Calculated properties

[r2SCAN+rVV10] glassy Bi0.7Nb0.14Ta0.09Ti0.07O1.76 (remark: a learned potential made the glass): Cahill-Pohl minimum thermal conductivity at 300 K = 0.53 W/(m K), Cahill-Pohl minimum thermal conductivity at high temperature = 0.55 W/(m K), longitudinal speed of sound = 3.08 km/s, transverse speed of sound = 1.63 km/s